{"compound": "CaMg₅Rh₂", "space_group": "Immm", "method": "r2SCAN", "CIE L*": 83, "a*": 2, "CIELAB b*": 9, "chroma C*": 9}
{"compound": "CsAmTe2", "space_group": "R-3m", "method": "r2SCAN+rVV10", "CIE L*": 51, "a*": 7, "CIELAB b*": 1, "chroma C*": 7}
{"compound": "Sr2Pt3AlGe4", "space_group": "P-4m2", "method": "r2SCAN", "CIE L*": 74, "a*": 3, "CIELAB b*": 6, "chroma C*": 7}
{"compound": "MgRuIn4", "space_group": "I4/mcm", "method": "r2SCAN", "CIE L*": 77, "a*": -2, "CIELAB b*": -1, "chroma C*": 2}